DFT results

Y2CuAl (space group Amm2, no. 38) | r2SCAN meta-GGA | E_f -0.31 eV/atom
Ba2YSn2F11 (space group P32) | r2SCAN meta-GGA | E_f -3.55 eV/atom
Hf7P4 (space group C2/m) | r2SCAN meta-GGA | E_f -1.16 eV/atom
Zn15Be16SnTe32 (space group I-4m2, no. 119) | HSEsol | E_f -0.48 eV/atom
ordered ZnSb1.5As0.5 (space group P21/c, no. 14) | r2SCAN meta-GGA | E_f -0.12 eV/atom
LuAl3O6 (space group Cmcm) | r2SCAN meta-GGA | E_f -3.36 eV/atom
cubic Hf3N4 | DFT-LDA | E_f -2.06 eV/atom
Zr2NiIr2CuAl2 (space group P-4m2, no. 115) | r2SCAN meta-GGA | E_f -0.75 eV/atom